{"formula": "Td-tantalum iridium telluride", "xc": "r2SCAN+rVV10", "cell volume [Å³]": 641.5, "number of atoms in the cell": 24, "volume per atom [Å³]": 26.73}
{"formula": "Mn4GeC2As", "sg": "No. 187", "xc": "LDA", "unit cell volume (8 atoms) [Å³]": 82.77}
{"formula": "Ti2TaC2N", "sg": "No. 107", "xc": "PBEsol", "volume of the unit cell [Å³]": 121.5, "number of formula units Z": 2}
{"formula": "TiWVC2", "sg": "No. 160", "xc": "PET-MAD-S 1.6 (machine-learned potential)", "volume of the unit cell (hexagonal axes) [Å³]": 166.3, "number of atoms in the cell": 15}
{"formula": "ZrZn2In", "sg": "No. 123", "xc": "revPBE", "cell volume [Å³]": 75.31, "number of formula units Z": 1}
{"formula": "rock-salt indium(III) antimonide", "sg": "No. 225", "xc": "r²SCAN", "volume of the conventional unit cell [Å³]": 225.5, "number of formula units Z": 4}
{"formula": "Hg7InS6Cl5", "sg": "No. 2", "xc": "r2SCAN+D4", "cell volume V (38 atoms) [Å³]": 969.4}
{"formula": "Na2Zr(BO3)2", "sg": "No. 148", "xc": "r²SCAN", "cell volume (hexagonal axes) [Å³]": 370.3, "number of formula units Z": 3}
{"formula": "FePt4Co3", "sg": "No. 115", "xc": "SevenNet-l3i5 (machine-learned potential)", "unit cell volume [Å³]": 106.2, "number of atoms in the cell": 8}
{"formula": "Ba2HFI2", "sg": "No. 115", "xc": "PBEsol", "unit cell volume [Å³]": 164.8, "number of formula units Z": 1}
{"formula": "RuB2", "sg": "Pmmn", "xc": "r2SCAN+rVV10", "unit cell volume [Å³]": 53.58, "number of formula units Z": 2, "volume per atom [Å³]": 8.930}
{"formula": "high-temperature tetragonal La2NiO4", "xc": "r2SCAN+rVV10", "unit cell volume [Å³]": 185.8, "number of formula units Z": 2}
{"formula": "CsLiNiF6", "sg": "P312", "xc": "SOGGA", "conventional cell volume (Z = 1) [Å³]": 144.4}
{"formula": "Zr2As", "sg": "No. 189", "xc": "HSE06", "cell volume V [Å³]": 176.7, "number of atoms in the cell": 9}
{"formula": "Cu2Ga6AsP3Te4", "sg": "Fmm2", "xc": "r²SCAN", "cell volume [Å³]": 1529, "number of formula units Z": 4}
{"formula": "natisite-type Na2TiGeO5", "xc": "r²SCAN", "conventional cell volume (Z = 2) [Å³]": 226.8}
{"formula": "3R-molybdenum diselenide", "xc": "GFN1-xTB (tight binding)", "remark": "doubtful: it relaxed to a cell whose proportions differ from the given one's by over 8%", "unit cell volume (hexagonal axes, 9 atoms) [Å³]": 181.6}
{"formula": "Cd2HgSe3", "sg": "No. 9", "xc": "r²SCAN", "cell volume (Z = 4) [Å³]": 697.8, "volume per atom [Å³]": 29.07}
{"formula": "Zn2Os2O7", "sg": "I4122", "xc": "r²SCAN", "unit cell volume [Å³]": 498.1, "number of formula units Z": 4}
{"formula": "BaBe(OH)4", "sg": "No. 88", "xc": "r2SCAN+rVV10", "cell volume V (Z = 4) [Å³]": 404.0}
{"formula": "Pb3HgTe4", "sg": "No. 123", "xc": "rMS-RPBEl", "unit cell volume (Z = 1) [Å³]": 264.8}
{"formula": "SrCoOS", "sg": "No. 47", "xc": "PBE", "volume of the unit cell [Å³]": 73.73, "number of formula units Z": 1}
{"formula": "Ca3Ti2O7", "sg": "No. 139", "xc": "SevenNet-0+D3(BJ) (machine-learned potential)", "conventional cell volume (24 atoms) [Å³]": 288.9, "volume per atom [Å³]": 12.04}
{"formula": "CaPbCdO2Cl2", "sg": "Cm", "xc": "SCAN+rVV10", "unit-cell volume [Å³]": 286.2, "number of formula units Z": 2}